First-principles data

cubic Sc6Al2O (space group Fm-3m) was studied in r2SCAN, where its formation energy from the elements equals -0.96 eV per atom.
Within r2SCAN, orthorhombic W3CrB4 (space group Imm2) is found to have a bulk modulus B_0 of 326 GPa.